NiPt3 in C2/m / DFT-r2SCAN / energy above the hull (EAH): 22 meV/atom / E$_{coh}$: 5.50 eV/atom / DOS(E$_{F}$): 0.86 per eV per atom / band value of the electronic specific heat coefficient: 8.08 mJ/(mol K²) / mass per unit volume: 18.56 g/cc / formation enthalpy with spin-orbit coupling: -0.069 eV/atom
La$_{4}$CuGe$_{3}$ in Pmm2 / DFT-r2SCAN / energy above the hull (EAH): 121 meV/atom / E$_{coh}$: 4.65 eV/atom / DOS(E$_{F}$): 0.53 per eV per atom / band value of the electronic specific heat coefficient: 10.08 mJ/(mol K²) / mass per unit volume: 6.47 g/cc
Ba4MnAs4 in P42/nmc / r2SCAN+rVV10 / energy above the hull (EAH): 106 meV/atom / E$_{coh}$: 3.88 eV/atom / DOS(E$_{F}$): 0.36 per eV per atom / band value of the electronic specific heat coefficient: 7.65 mJ/(mol K²) / mass per unit volume: 5.00 g/cc
Sr$_{3}$Si$_{5}$ in P$\bar{6}$2m / DFT-r2SCAN / energy above the hull (EAH): 12 meV/atom / E$_{coh}$: 4.03 eV/atom / DOS(E$_{F}$): 0.35 per eV per atom / band value of the electronic specific heat coefficient: 6.48 mJ/(mol K²) / mass per unit volume: 3.29 g/cc
Ba8Au2S in C2/m / DFT-r2SCAN / energy above the hull (EAH): 72 meV/atom / E$_{coh}$: 3.06 eV/atom / DOS(E$_{F}$): 0.70 per eV per atom / band value of the electronic specific heat coefficient: 18.1 mJ/(mol K²) / mass per unit volume: 4.49 g/cc / formation enthalpy with spin-orbit coupling: -0.682 eV/atom
Ir$_{2}$SnP in P2$_{1}$/c / DFT-r2SCAN / energy above the hull (EAH): 2 meV/atom / E$_{coh}$: 5.67 eV/atom / DOS(E$_{F}$): 0.03 per eV per atom / band value of the electronic specific heat coefficient: 0.24 mJ/(mol K²) / mass per unit volume: 13.12 g/cc / formation enthalpy with spin-orbit coupling: -0.420 eV/atom
YSc$_{2}$ZrN$_{4}$ in P2/m / DFT-r2SCAN / energy above the hull (EAH): 44 meV/atom / E$_{coh}$: 6.69 eV/atom / DOS(E$_{F}$): 0.15 per eV per atom / band value of the electronic specific heat coefficient: 2.80 mJ/(mol K²) / mass per unit volume: 5.50 g/cc
ScZrNi$_{2}$Sb$_{2}$ in I$\bar{4}$2d / DFT-r2SCAN / energy above the hull (EAH): 4 meV/atom / E$_{coh}$: 4.87 eV/atom / DOS(E$_{F}$): 0.40 per eV per atom / band value of the electronic specific heat coefficient: 5.70 mJ/(mol K²) / mass per unit volume: 7.30 g/cc / formation enthalpy with spin-orbit coupling: -0.850 eV/atom
SnNb$_{4}$Se$_{8}$ in C2/m / r2SCAN+rVV10 / energy above the hull (EAH): 24 meV/atom / E$_{coh}$: 4.94 eV/atom / DOS(E$_{F}$): 0.48 per eV per atom / band value of the electronic specific heat coefficient: 14.6 mJ/(mol K²) / mass per unit volume: 6.37 g/cc / formation enthalpy with spin-orbit coupling: -0.927 eV/atom
HfNbSe$_{4}$ in C2/m / r2SCAN+rVV10 / energy above the hull (EAH): 63 meV/atom / E$_{coh}$: 5.26 eV/atom / DOS(E$_{F}$): 0.39 per eV per atom / band value of the electronic specific heat coefficient: 5.58 mJ/(mol K²) / mass per unit volume: 6.92 g/cc / formation enthalpy with spin-orbit coupling: -1.213 eV/atom
CrPd$_{3}$Pt$_{12}$ in P4/mmm / DFT-r2SCAN / energy above the hull (EAH): 3 meV/atom / E$_{coh}$: 5.36 eV/atom / DOS(E$_{F}$): 1.66 per eV per atom / band value of the electronic specific heat coefficient: 62.6 mJ/(mol K²) / mass per unit volume: 18.68 g/cc / formation enthalpy with spin-orbit coupling: -0.110 eV/atom
Fe$_{3}$Ta$_{2}$Se$_{8}$ in Pbam / DFT-r2SCAN / energy above the hull (EAH): 57 meV/atom / E$_{coh}$: 4.46 eV/atom / DOS(E$_{F}$): 0.18 per eV per atom / band value of the electronic specific heat coefficient: 5.6 mJ/(mol K²) / mass per unit volume: 6.73 g/cc / formation enthalpy with spin-orbit coupling: -0.601 eV/atom
TiNbP in Pnma / DFT-r2SCAN / energy above the hull (EAH): 0.0 meV/atom / E$_{coh}$: 5.93 eV/atom / DOS(E$_{F}$): 0.35 per eV per atom / band value of the electronic specific heat coefficient: 2.49 mJ/(mol K²) / mass per unit volume: 6.34 g/cc
CeV$_{2}$Al$_{20}$ in Fd$\bar{3}$m / DFT-r2SCAN / energy above the hull (EAH): 0.0 meV/atom / E$_{coh}$: 3.94 eV/atom / DOS(E$_{F}$): 0.38 per eV per atom / band value of the electronic specific heat coefficient: 20.7 mJ/(mol K²) / mass per unit volume: 3.46 g/cc
Ca$_{2}$LaN in P4/nmm / r2SCAN+rVV10 / energy above the hull (EAH): 40 meV/atom / E$_{coh}$: 4.12 eV/atom / DOS(E$_{F}$): 0.58 per eV per atom / band value of the electronic specific heat coefficient: 5.44 mJ/(mol K²) / mass per unit volume: 3.35 g/cc
CsNaMnSe$_{3}$ in P2$_{1}$/m / r2SCAN+rVV10 / energy above the hull (EAH): 94 meV/atom / E$_{coh}$: 3.24 eV/atom / DOS(E$_{F}$): 0.30 per eV per atom / band value of the electronic specific heat coefficient: 4.20 mJ/(mol K²) / mass per unit volume: 4.34 g/cc